DFT results

Task: estimate the r2SCAN result for intermetallic CaY2Co in C2/m.
Answer: mean Bader basin volume V_Bader of Ca 22.5 Å^3, mean Bader basin volume V_Bader of Y 31.0 Å^3 and mean Bader basin volume V_Bader of Co 31.9 Å^3

Task: estimate the r2SCAN result for calcium palladium antimonide (Ca2Pd3Sb2) in C2/m.
Answer: mean Bader basin volume V_Bader of Ca 14.1 Å^3, mean Bader basin volume V_Bader of Pd 22.8 Å^3 and mean Bader basin volume V_Bader of Sb 27.9 Å^3

Q: What does r²SCAN+rVV10 give for Li2Ba2SbP in P-6m2?
A: The mean Bader basin volume V_Bader of Li is 4.2 Å^3, the mean Bader basin volume V_Bader of Ba is 29.7 Å^3, the mean Bader basin volume V_Bader of Sb is 55.9 Å^3 and the mean Bader basin volume V_Bader of P is 47.0 Å^3.

Q: What does r²SCAN+U give for Ag3UI2F6 in C2/m?
A: The mean Bader basin volume V_Bader of Ag is 23.5 Å^3, the mean Bader basin volume V_Bader of U is 15.6 Å^3, the mean Bader basin volume V_Bader of I is 41.3 Å^3 and the mean Bader basin volume V_Bader of F is 16.3 Å^3.